Calculated properties

Q: What does the spin-polarised Bethe-Salpeter equation (on G0W0's levels from HSE06) give for Ti2Si2O7 in P21/c?
A: The lowest d–d excitation energy from the Bethe–Salpeter equation is 0.04 eV.